Calculated properties

crystal & space group & functional & volume [Å³ per atom] \\
\hline
Ga3Al3P4As2 & P3m1 & PET-OMAD-S (machine-learned potential) & 21.1 \\
IrRbS2 & R-3m & LDA & 19.9 \\